optB88-vdW run on Cu2In3Y3 (space group P31m, no. 157), neutral Cu_In, 24-atom cell finished: DOS within ~0.4 eV of E_F = 0.688 states/eV per atom
r2SCAN+SOC run on MnB2 (space group P63/mmc) finished: DOS within ~0.4 eV of E_F = 0.393 states/eV per atom, largest local magnetic moment (spin contribution) = 2.082 Bohr magnetons, maximum absolute m_orb over all atomic sites = 0.010 Bohr magnetons; vs measured: MnB2 (P6/mmm): ordered moment 2.6 μB (for Mn, 77 K)
DFT (r2SCAN) run on HfSi8TiZr2 (space group Amm2, no. 38) finished: DOS within ~0.4 eV of E_F = 0.256 states/eV per atom
DFT-LDA run on Sr2HfNiO6 (space group P4/mmm), P4/mmm order with 67% unlike pairs finished: DOS within ~0.4 eV of E_F = 0.731 states/eV per atom
HSEsol run on Si3Zr5 (space group Fmmm, no. 69) finished: DOS within ~0.4 eV of E_F = 0.677 states/eV per atom
DFT (PBEsol) run on O6SnV2 (space group P-31m, no. 162) finished: DOS within ~0.4 eV of E_F = 0.496 states/eV per atom, spin polarisation near the Fermi level = 63.29 %, largest local magnetic moment (spin contribution) = 0.810 Bohr magnetons
DFT (r2SCAN) run on ordered Hf4.5Ti0.5In (space group P4/mmm, no. 123), neutral H_i, 24-atom cell finished: DOS within ~0.4 eV of E_F = 0.933 states/eV per atom
DFT (r2SCAN) run on Co2GeMn2Si (space group P-6m2, no. 187), 1 + 1 superlattice finished: DOS within ~0.4 eV of E_F = 0.489 states/eV per atom, spin polarisation near the Fermi level = -12.54 %, largest local magnetic moment (spin contribution) = 3.496 Bohr magnetons
rev-vdW-DF2 run on SSe3Sn3Te2 (space group P3m1, no. 156), P3m1 order with 0% unlike pairs finished: DOS within ~0.4 eV of E_F = 0.365 states/eV per atom, energy relative to the P3m1 ordering with 25% unlike pairs = 0.055 meV per atom
hybrid DFT (HSE06) run on B2Rh3Y (space group P6/mmm, no. 191), S_B, 1 in 12 finished: DOS within ~0.4 eV of E_F = 0.264 states/eV per atom
MS1 run on TiNb2V3N6 (space group P1) finished: DOS within ~0.4 eV of E_F = 0.519 states/eV per atom
AM05 run on AuCaZn (space group Pnma, no. 62) finished: DOS within ~0.4 eV of E_F = 0.514 states/eV per atom
hybrid DFT (HSE06) run on Y8Ru2CoNi (space group P422) finished: DOS within ~0.4 eV of E_F = 0.825 states/eV per atom, ω_max(Γ) of the simulation cell = 186.7 cm^-1, mixing enthalpy with respect to I422 Y4RuCo and I422 Y4RuNi = -2.060 meV per atom
DFT (r2SCAN) run on Heusler Co2FeGa, Mo_Fe, 1 in 8 finished: DOS within ~0.4 eV of E_F = 0.376 states/eV per atom, spin polarisation near the Fermi level = 12.52 %, total magnetization of the cell = 38.29 Bohr magnetons, largest local magnetic moment (spin contribution) = 3.001 Bohr magnetons
N12 run on Heusler Au2InZr (space group Fm-3m, no. 225) finished: DOS within ~0.4 eV of E_F = 0.385 states/eV per atom
hybrid DFT (HSE06) run on Al2As3B3Sb2 (space group C2, no. 5), Ga_Al (site 2 of 2), 1 in 10 finished: DOS within ~0.4 eV of E_F = 0.028 states/eV per atom
r2SCAN+D3(BJ)-ATM+SOC run on C2InSc4Sn (space group P-6m2, no. 187), La_Sc (site 1 of 2), 1 in 16 finished: DOS within ~0.4 eV of E_F = 0.388 states/eV per atom
DFT (PBEsol) run on uranium diantimonide (USb2) (space group P4/nmm, no. 129), Si_Sb (5-fold site), 1 in 16 finished: DOS within ~0.4 eV of E_F = 2.165 states/eV per atom, spin polarisation near the Fermi level = 3.05 %, total magnetization of the cell = 0.529 Bohr magnetons, largest local magnetic moment (spin contribution) = 1.761 Bohr magnetons
DFT (r2SCAN) run on HgPb3Sn2Te6 (space group Amm2, no. 38) finished: DOS within ~0.4 eV of E_F = 0.247 states/eV per atom
r2SCAN+D3(BJ) run on SSe7Ti2W2 (space group P3m1, no. 156) finished: DOS within ~0.4 eV of E_F = 0.258 states/eV per atom
DFT (PBEsol) run on LaNiCu2 (space group R3m) finished: DOS within ~0.4 eV of E_F = 0.591 states/eV per atom
SOGGA run on CCr3N (space group Cmcm, no. 63) finished: DOS within ~0.4 eV of E_F = 0.868 states/eV per atom
HSE06+D3(BJ) run on Hf3Se6TaTe2 (space group P2/m, no. 10) finished: DOS within ~0.4 eV of E_F = 0.229 states/eV per atom
optB88-vdW run on TaNbMo (space group I4/mmm) finished: DOS within ~0.4 eV of E_F = 0.952 states/eV per atom